Er₂MgS₄ in Fd3̄m; r2SCAN shifted to the HSE06 gap (remark: 4f levels left out); refractive index at long wavelengths: 2.24; electronic permittivity: 5.04; refractive index at 589 nm: 2.35; Abbe number: 15; onset of direct absorption at 1 per μm: 3.57 eV; computed onset above band gap: 0.77 eV
π-YBO₃; r²SCAN; static permittivity: 12
RbMgGaF6 in Imma; r²SCAN; energy above hull: 0.0 meV/atom; cohesive energy: 4.48 eV/atom; density: 3.71 g/cm³
NaErSe₂ in R3̄m; r²SCAN; rms displacement along one axis at 298 K (Na): 0.138 Å; rms displacement along one axis at 298 K (Er): 0.091 Å; rms displacement along one axis at 298 K (Se): 0.092 Å